Simulation summary

At the r²SCAN level, Ba5SrMg6 (Immm) shows a Ba 5p orbital occupancy per atom of 6.0 and a normalized first moment of the occupied Ba 5p projected density of states about E$_F$ of -14.22 eV.
According to r2SCAN+rVV10, CsNpTeSe (R3m) has a Cs 5p orbital occupancy per atom of 6.0, a normalized first moment of the occupied Cs 5p projected density of states about the VBM of -9.60 eV, a Np 6d orbital occupancy per atom of 1.9, a Np 5f orbital occupancy per atom of 4.2, a normalized first moment of the occupied Np 5f projected density of states about the VBM of -0.72 eV and a Te 5s orbital occupancy per atom of 1.7.
According to r²SCAN, Cu$_5$Ni$_6$Ta (No. 10) has a Ta 5d orbital occupancy per atom of 4.2, a normalized first moment of the occupied Ta 5d projected density of states about E$_F$ of -3.51 eV, a Ni 3d orbital occupancy per atom of 8.9, a normalized first moment of the occupied Ni 3d projected density of states about E$_F$ of -1.80 eV, a Cu 3d orbital occupancy per atom of 9.7 and a normalized first moment of the occupied Cu 3d projected density of states about E$_F$ of -3.04 eV.
At the r²SCAN level, GaInIrCa (No. 36) shows an Ir 5d orbital occupancy per atom of 8.3, a normalized first moment of the occupied Ir 5d projected density of states about E$_F$ of -2.37 eV, an In 5s orbital occupancy per atom of 1.2, a normalized first moment of the occupied In 5s projected density of states about E$_F$ of -5.70 eV, an In 5p orbital occupancy per atom of 2.2 and a normalized first moment of the occupied In 5p projected density of states about E$_F$ of -2.91 eV.
According to r²SCAN, Au$_4$Ag$_2$Pd$_5$ (No. 2) has a Pd 4d orbital occupancy per atom of 9.4, a normalized first moment of the occupied Pd 4d projected density of states about E$_F$ of -2.02 eV, an Ag 4d orbital occupancy per atom of 9.8, a normalized first moment of the occupied Ag 4d projected density of states about E$_F$ of -4.25 eV, an Au 5d orbital occupancy per atom of 9.7 and a normalized first moment of the occupied Au 5d projected density of states about E$_F$ of -3.97 eV.
At the r2SCAN+rVV10 level, HgNa$_2$SI$_2$ (No. 63) shows a Hg 5d orbital occupancy per atom of 9.9, a normalized first moment of the occupied Hg 5d projected density of states about the VBM of -6.03 eV, a S 3p orbital occupancy per atom of 4.9, an I 5p orbital occupancy per atom of 5.7 and a normalized first moment of the occupied I 5p projected density of states about the VBM of -0.87 eV.
At the r²SCAN level, Ag$_6$BrF$_7$ (No. 146) shows an Ag 4d orbital occupancy per atom of 9.7, a normalized first moment of the occupied Ag 4d projected density of states about the VBM of -1.89 eV, a Br 4p orbital occupancy per atom of 5.2, a normalized first moment of the occupied Br 4p projected density of states about the VBM of -3.93 eV, a F 2p orbital occupancy per atom of 5.7 and a normalized first moment of the occupied F 2p projected density of states about the VBM of -3.57 eV.
At the r²SCAN level, Zr3Ag2In4 (C2/m) shows an In 5p orbital occupancy per atom of 2.4 and a normalized first moment of the occupied In 5p projected density of states about E$_F$ of -2.92 eV.
According to r²SCAN, AlNiU (No. 189) has a U 6d orbital occupancy per atom of 3.0, a normalized first moment of the occupied U 6d projected density of states about E$_F$ of -2.77 eV, a U 5f orbital occupancy per atom of 2.9, a normalized first moment of the occupied U 5f projected density of states about E$_F$ of -0.87 eV, a Ni 3d orbital occupancy per atom of 8.7 and a normalized first moment of the occupied Ni 3d projected density of states about E$_F$ of -2.57 eV.
At the r2SCAN+rVV10 level, AuAgTeSe$_3$ (No. 11) shows a Te 5p orbital occupancy per atom of 4.3, a normalized first moment of the occupied Te 5p projected density of states about E$_F$ of -3.11 eV, a Se 4p orbital occupancy per atom of 4.3 and a normalized first moment of the occupied Se 4p projected density of states about E$_F$ of -3.71 eV.
According to r2SCAN+rVV10, HfAg$_4$Te$_4$ (No. 121) has an Ag 4d orbital occupancy per atom of 9.9, a normalized first moment of the occupied Ag 4d projected density of states about the VBM of -4.01 eV, a Hf 5d orbital occupancy per atom of 3.1, a normalized first moment of the occupied Hf 5d projected density of states about the VBM of -2.36 eV, a Te 5s orbital occupancy per atom of 1.8 and a normalized first moment of the occupied Te 5s projected density of states about the VBM of -11.14 eV.
At the r²SCAN level, La$_2$C$_2$Se (No. 15) shows a La 5d orbital occupancy per atom of 1.8, a La 4f orbital occupancy per atom of 0.2, a normalized first moment of the occupied La 4f projected density of states about E$_F$ of -2.30 eV, a C 2p orbital occupancy per atom of 3.0, a Se 4p orbital occupancy per atom of 4.6 and a normalized first moment of the occupied Se 4p projected density of states about E$_F$ of -3.39 eV.
According to r²SCAN, Ga$_4$Cu$_2$Zr$_3$ (No. 12) has a Zr 4d orbital occupancy per atom of 3.1, a normalized first moment of the occupied Zr 4d projected density of states about E$_F$ of -1.97 eV, a Cu 3d orbital occupancy per atom of 9.6, a normalized first moment of the occupied Cu 3d projected density of states about E$_F$ of -3.41 eV, a Ga 4s orbital occupancy per atom of 1.1 and a normalized first moment of the occupied Ga 4s projected density of states about E$_F$ of -6.98 eV.
At the r²SCAN level, Y2Rh4In3 (Cmce) shows an In 5p orbital occupancy per atom of 2.1 and a normalized first moment of the occupied In 5p projected density of states about E$_F$ of -3.02 eV.
At the r²SCAN level, Ru$_3$FeLa$_2$ (No. 166) shows a Ru 4d orbital occupancy per atom of 7.3 and a normalized first moment of the occupied Ru 4d projected density of states about E$_F$ of -1.99 eV.
According to r²SCAN, Nb$_7$Ta$_2$Ti$_3$ (No. 71) has a Ti 3d orbital occupancy per atom of 2.8, a normalized first moment of the occupied Ti 3d projected density of states about E$_F$ of -1.22 eV, a Ta 5d orbital occupancy per atom of 4.0, a normalized first moment of the occupied Ta 5d projected density of states about E$_F$ of -1.59 eV, a Nb 4d orbital occupancy per atom of 4.4 and a normalized first moment of the occupied Nb 4d projected density of states about E$_F$ of -1.61 eV.
According to r²SCAN, Sr3Zn2Al (Pnma) has a Zn 3d orbital occupancy per atom of 10, a normalized first moment of the occupied Zn 3d projected density of states about E$_F$ of -7.28 eV, an Al 3p orbital occupancy per atom of 3.6 and a normalized first moment of the occupied Al 3p projected density of states about E$_F$ of -1.69 eV.
According to r²SCAN, Ag$_2$La$_{13}$ (No. 2) has a La 5d orbital occupancy per atom of 2.3, a normalized first moment of the occupied La 5d projected density of states about E$_F$ of -0.95 eV, a La 4f orbital occupancy per atom of 0.1, a normalized first moment of the occupied La 4f projected density of states about E$_F$ of -0.65 eV, an Ag 4d orbital occupancy per atom of 9.7 and a normalized first moment of the occupied Ag 4d projected density of states about E$_F$ of -5.01 eV.
At the r2SCAN+rVV10 level, MoW$_3$Te$_2$Se$_4$S$_2$ (No. 156) shows a Te 5p orbital occupancy per atom of 4.1, a normalized first moment of the occupied Te 5p projected density of states about E$_F$ of -3.47 eV, a Se 4p orbital occupancy per atom of 4.2, a normalized first moment of the occupied Se 4p projected density of states about E$_F$ of -3.97 eV, a S 3p orbital occupancy per atom of 4.3 and a normalized first moment of the occupied S 3p projected density of states about E$_F$ of -4.38 eV.
At the r2SCAN+rVV10 level, TaMnTe$_4$ (No. 12) shows a Mn 3d orbital occupancy per atom of 5.5, a normalized first moment of the occupied Mn 3d projected density of states about E$_F$ of -3.44 eV, a Ta 5d orbital occupancy per atom of 3.9, a normalized first moment of the occupied Ta 5d projected density of states about E$_F$ of -2.92 eV, a Te 5s orbital occupancy per atom of 1.9 and a normalized first moment of the occupied Te 5s projected density of states about E$_F$ of -11.36 eV.
According to r2SCAN+rVV10, K$_2$TeCl$_5$ (No. 63) has a K 3p orbital occupancy per atom of 6.0, a normalized first moment of the occupied K 3p projected density of states about E$_F$ of -13.91 eV, a Te 5s orbital occupancy per atom of 1.7, a normalized first moment of the occupied Te 5s projected density of states about E$_F$ of -11.02 eV, a Te 5p orbital occupancy per atom of 2.9 and a Cl 3p orbital occupancy per atom of 5.5.
According to r²SCAN, Ga$_4$Ru$_4$La$_3$ (No. 217) has a La 5d orbital occupancy per atom of 2.1, a normalized first moment of the occupied La 5d projected density of states about E$_F$ of -2.21 eV, a La 4f orbital occupancy per atom of 0.2, a normalized first moment of the occupied La 4f projected density of states about E$_F$ of -1.40 eV, a Ru 4d orbital occupancy per atom of 7.4 and a normalized first moment of the occupied Ru 4d projected density of states about E$_F$ of -2.10 eV.
At the r²SCAN level, TlRu$_2$Th$_2$ (No. 65) shows a Tl 6s orbital occupancy per atom of 1.4, a normalized first moment of the occupied Tl 6s projected density of states about E$_F$ of -6.88 eV, a Tl 6p orbital occupancy per atom of 1.9 and a normalized first moment of the occupied Tl 6p projected density of states about E$_F$ of -1.87 eV.
At the r²SCAN level, Cu3Si (C2/m) shows a Cu 3d orbital occupancy per atom of 9.7, a normalized first moment of the occupied Cu 3d projected density of states about E$_F$ of -3.73 eV, a Si 3p orbital occupancy per atom of 3.3 and a normalized first moment of the occupied Si 3p projected density of states about E$_F$ of -5.02 eV.
According to r2SCAN+rVV10, Tc$_2$AmO$_8$ (No. 164) has an Am 6d orbital occupancy per atom of 1.0, a normalized first moment of the occupied Am 6d projected density of states about E$_F$ of -5.90 eV, an Am 5f orbital occupancy per atom of 6.4, a normalized first moment of the occupied Am 5f projected density of states about E$_F$ of -0.53 eV, a Tc 4d orbital occupancy per atom of 4.3 and a normalized first moment of the occupied Tc 4d projected density of states about E$_F$ of -7.22 eV.
At the r2SCAN+rVV10 level, AgLaBaSe$_2$S (No. 63) shows an Ag 4d orbital occupancy per atom of 9.8, a normalized first moment of the occupied Ag 4d projected density of states about the VBM of -3.66 eV, a Ba 5p orbital occupancy per atom of 6.0, a normalized first moment of the occupied Ba 5p projected density of states about the VBM of -12.52 eV, a La 5d orbital occupancy per atom of 1.9 and a La 4f orbital occupancy per atom of 0.2.
At the r2SCAN+U+rVV10 level, GaMnBrCl$_4$ (No. 12) shows a Mn 3d orbital occupancy per atom of 5.2, a normalized first moment of the occupied Mn 3d projected density of states about the VBM of -2.98 eV, a Ga 4s orbital occupancy per atom of 0.9, a normalized first moment of the occupied Ga 4s projected density of states about the VBM of -8.69 eV, a Ga 4p orbital occupancy per atom of 1.5 and a Br 4p orbital occupancy per atom of 5.5.
At the r²SCAN level, Ti$_{13}$Se$_{24}$ (No. 2) shows a Ti 3d orbital occupancy per atom of 2.7, a normalized first moment of the occupied Ti 3d projected density of states about E$_F$ of -3.06 eV, a Se 4p orbital occupancy per atom of 4.5 and a normalized first moment of the occupied Se 4p projected density of states about E$_F$ of -3.28 eV.
At the r2SCAN+U level, PuAgK$_2$Cl$_8$ (No. 2) shows a K 3p orbital occupancy per atom of 6.0, a normalized first moment of the occupied K 3p projected density of states about the VBM of -11.83 eV, an Ag 4d orbital occupancy per atom of 9.5, a normalized first moment of the occupied Ag 4d projected density of states about the VBM of -3.21 eV, a Pu 6d orbital occupancy per atom of 2.2 and a Pu 5f orbital occupancy per atom of 4.8.
According to r2SCAN+U, Na$_3$LaMn$_3$O$_{15}$As$_3$ (No. 176) has an As 4s orbital occupancy per atom of 0.5, a normalized first moment of the occupied As 4s projected density of states about the VBM of -9.59 eV, an As 4p orbital occupancy per atom of 1.2, a normalized first moment of the occupied As 4p projected density of states about the VBM of -5.94 eV, an O 2p orbital occupancy per atom of 5.0 and a normalized first moment of the occupied O 2p projected density of states about the VBM of -3.56 eV.
At the r²SCAN level, Y$_6$SiSe$_2$S$_3$ (No. 12) shows an Y 4d orbital occupancy per atom of 2.1, a Si 3p orbital occupancy per atom of 3.2, a normalized first moment of the occupied Si 3p projected density of states about E$_F$ of -2.23 eV, a Se 4p orbital occupancy per atom of 4.6, a normalized first moment of the occupied Se 4p projected density of states about E$_F$ of -4.90 eV and a S 3p orbital occupancy per atom of 4.7.
According to r2SCAN+rVV10, demicheleite-(Br) (BiSBr) (Pnma) has a Bi 6s orbital occupancy per atom of 1.9, a normalized first moment of the occupied Bi 6s projected density of states about the VBM of -9.56 eV, a Bi 6p orbital occupancy per atom of 2.1, a S 3p orbital occupancy per atom of 4.6, a normalized first moment of the occupied S 3p projected density of states about the VBM of -1.85 eV and a Br 4p orbital occupancy per atom of 5.4.